We ran r2SCAN on Co2Na2C3O9 [Amm2] and found that its magnetic moment is 0.00 μB/formula unit.
When MnCuZnP2 [Pmmn] is calculated with r2SCAN+rVV10, the magnetic moment is 0.00 μB/formula unit.
When LiB28N28 [P2/m] is calculated with r2SCAN+rVV10 (remark: the magnetic order is undecided), the magnetic moment is 1.00 μB/formula unit.
We ran LC-ωPBE on MoLi2NaF6 [R-3] (remark: another spin order may be lower) and found that its magnetic moment is 3.0 μB/formula unit.
When Ca3TeSe2 [P-3m1] is calculated with r2SCAN, the magnetic moment is 0.00 μB/formula unit.
We ran r2SCAN on Fe2O3 [R-3c] (remark: other calculations of this phase find no net moment) and found that its magnetic moment is 6.62 μB/formula unit.
We ran r2SCAN+D4 on AlS [R3m] and found that its magnetic moment is 0.00 μB/formula unit.
We ran r2SCAN+rVV10 on SnFeSe3 [P21/m] and found that its magnetic moment is 0.00 μB/formula unit.
We ran PBEsol on RuCoSr2O6 [P4/mbm] and found that its magnetic moment is 0.00 μB/formula unit.
When Ga16Co7Sc [P1] is calculated with r2SCAN, the magnetic moment is 0.00 μB/formula unit.
We ran r2SCAN+U on CrPaGe2O8 [I-4m2] and found that its magnetic moment is 0.00 μB/formula unit.
We ran r2SCAN on Cd2Li3CsSe4 [P3m1] and found that its magnetic moment is 0.00 μB/formula unit.
When Co2Mo [Fd-3m] is calculated with r2SCAN+rVV10 (remark: another spin order may be lower), the magnetic moment is 4.02 μB/formula unit.
When MnZnCdTe3 [Imm2] is calculated with HSE06, the magnetic moment is 0.00 μB/formula unit.
We ran r2SCAN on Al2In3Ti3 [P-62m] and found that its magnetic moment is 0.00 μB/formula unit.
We ran r2SCAN on PdCo4Fe2 [R3m] (remark: another spin order may be lower) and found that its magnetic moment is 13.03 μB/formula unit.